ScTiCo$_{2}$ intermetallic (Cmmm) was studied in r2SCAN+rVV10 (remark: doubtful; another spin order may be lower), where its net magnetic moment equals 1.09 μB per formula unit.
Within MS1, K$_{2}$VI$_{3}$F (Immm) (remark: another spin order may be lower) is found to have a net magnetic moment of 3.00 μB per formula unit.
RbTi2OSe2 (P4/mmm) was studied in r2SCAN, where its net magnetic moment equals 0.00 μB per formula unit.
CeIr$_{2}$ intermetallic (Fd-3m) was studied in PBEsol, where its net magnetic moment equals 0.00 μB per formula unit.
Within HSE06, MnCoZn$_{4}$ intermetallic (P4/mmm) (remark: doubtful: the run may have ended in a false, metastable or unconverged electronic or spin state; another spin order may be lower) is found to have a net magnetic moment of 5.79 μB per formula unit.
Within r2SCAN, Y$_{3}$Ni$_{2}$PtAl$_{3}$ intermetallic (P-62m) is found to have a net magnetic moment of 0.00 μB per formula unit.
Within r2SCAN, WCdMg$_{2}$O$_{6}$ (P2$_{1}$) is found to have a net magnetic moment of 0.00 μB per formula unit.
Lu$_{5}$Pb$_{3}$ intermetallic (P6$_{3}$/mcm) was studied in r2SCAN+rVV10, where its net magnetic moment equals 0.00 μB per formula unit.
the sodium manganese aluminum oxide NaMnAlO$_{4}$ (Pmmn) was studied in r2SCAN, where its net magnetic moment equals 0.00 μB per formula unit.
Sb$_{2}$Se (P-3m1) was studied in r2SCAN+rVV10, where its net magnetic moment equals 0.00 μB per formula unit.
Within PBEsol, the strontium cobalt nitride Sr$_{2}$CoN (I4/mcm) is found to have a net magnetic moment of 0.00 μB per formula unit.
the rubidium manganese beryllium arsenide RbMnBe$_{3}$As$_{3}$ (P4mm) was studied in r2SCAN+rVV10, where its net magnetic moment equals 0.00 μB per formula unit.
the calcium magnesium copper germanide CaMgCu$_{2}$Ge$_{2}$ (P4/nmm) was studied in PBEsol, where its net magnetic moment equals 0.00 μB per formula unit.
MgCoIrGa (F-43m) was studied in r2SCAN, where its net magnetic moment equals 0.00 μB per formula unit.
Within r2SCAN, the copper oxide Cu$_{3}$O$_{4}$ (Pnnm) is found to have a net magnetic moment of 1.00 μB per formula unit.
the lithium calcium iron oxide LiCaFeO$_{3}$ (C2) was studied in PBEsol (remark: doubtful: it relaxed to a cell whose proportions differ from the given one's by over 8%), where its net magnetic moment equals 0.00 μB per formula unit.